Simulation summary

compound & space group & theory & result \\
\hline
B2 Ca1 O4 & #66 & DFT (LDA) & volume of the unit cell 256.9 Å³; number of atoms in the cell 28 \\
Co6Ni2Si3Ge & Pm & MACE-MPA-0 (machine-learned potential) & volume of the unit cell (12 atoms) 130.9 Å³; volume per atom 10.91 Å³ \\